compound & space group & method & remark & result \\
\hline
tetragonal CaO$_{8}$SrW$_{2}$ & I$\bar{4}$, #82 & GAM & - & unit cell volume 350.3 Å³; number of formula units Z 2 \\
rhombohedral CZr$_{2}$ & R$\bar{3}$m, #166 & PET-OMat-S (machine-learned potential) & - & unit cell volume (hexagonal axes, 9 atoms) 155.9 Å³ \\
trigonal Mo$_{2}$O$_{5}$Sr & P3m1, #156 & r2SCAN & - & unit cell volume (48 atoms) 600.5 Å³ \\
tetragonal MoNi$_{4}$ & I4/m, #87 & r2SCAN & - & unit cell volume 113.3 Å³; number of atoms in the cell 10 \\
Ti3WO8 & Immm & HSE06 & - & unit cell volume (Z = 2) 253.9 Å³ \\
monoclinic SSeTl & C2, #5 & r²SCAN+rVV10 & - & unit cell volume 340.8 Å³; number of formula units Z 4; volume per atom 28.40 Å³ \\
orthorhombic AlGdPd$_{2}$ & Pnma, #62 & r2SCAN & - & unit cell volume 298.1 Å³; number of atoms in the cell 16; volume per atom 18.63 Å³ \\
trigonal Bi$_{2}$K$_{3}$Na$_{3}$ & P3m1, #156 & PBEsol & - & unit cell volume 294.8 Å³; number of formula units Z 1; volume per atom 36.85 Å³ \\
orthorhombic Ba$_{8}$P$_{3}$Sb & Amm2, #38 & PET-MAD-S 1.6 (machine-learned potential) & - & unit cell volume (24 atoms) 892.5 Å³ \\
rhombohedral Cr$_{3}$Ga$_{2}$O$_{12}$ & R$\bar{3}$, #148 & r2SCAN & - & unit cell volume (hexagonal axes) 1468 Å³; number of atoms in the cell 102 \\
monoclinic CsInO$_{4}$RbTl & P2/m, #10 & MACE-MPA-0 (machine-learned potential) & - & unit cell volume 140.8 Å³; number of formula units Z 1 \\
monoclinic H$_{6}$LiNaO$_{12}$Si$_{4}$ & Cc, #9 & PBEsol & - & unit cell volume (96 atoms) 1004 Å³ \\
tetragonal LiMgO$_{4}$V & I$\bar{4}$, #82 & r²SCAN+U & - & unit cell volume 182.0 Å³; number of atoms in the cell 14 \\
trigonal Pt$_{2}$S$_{2}$Se$_{4}$Ti & P3m1, #156 & rVV10 & - & unit cell volume (Z = 1) 192.6 Å³ \\
tetragonal Ge$_{2}$TeTh$_{2}$ & I4/mmm, #139 & r²SCAN+rVV10 & - & unit cell volume 531.0 Å³; number of atoms in the cell 20 \\
HfCo3B2 & P6/mmm & HSE06 & - & unit cell volume (6 atoms) 59.55 Å³ \\
Sr3Ca3GeO8 & C2/m & rigid-ion Morse (force field) & - & unit cell volume (30 atoms) 463.0 Å³ \\
rhombohedral GaN$_{2}$Y & R3m, #160 & r2SCAN & - & unit cell volume (hexagonal axes, 24 atoms) 353.0 Å³; volume per atom 14.71 Å³ \\
tetragonal AgAl$_{2}$Cu$_{2}$ & P4/mbm, #127 & PET-MAD-S 1.6 (machine-learned potential) & - & unit cell volume (10 atoms) 141.7 Å³; volume per atom 14.17 Å³ \\
rutile-type O$_{2}$Ru & - & PET-MAD-S 1.6 (machine-learned potential) & - & unit cell volume (6 atoms) 62.38 Å³ \\
monoclinic O$_{12}$V$_{5}$ & C2, #5 & r²SCAN+U & - & unit cell volume 1034 Å³; number of atoms in the cell 68; volume per atom 15.20 Å³ \\
orthorhombic CdInPt$_{2}$ & Pmm2, #25 & HISS & - & unit cell volume (4 atoms) 68.77 Å³ \\
cubic Au$_{2}$MgY & Fm$\bar{3}$m, #225 & SCAN & - & unit cell volume 321.3 Å³; number of atoms in the cell 16; volume per atom 20.08 Å³ \\
hexagonal AgAl$_{2}$Ti & P$\bar{6}$m2, #187 & EAM (force field) & doubtful: it relaxed to a cell whose proportions differ from the given one's by over 8% & unit cell volume (Z = 1) 69.39 Å³ \\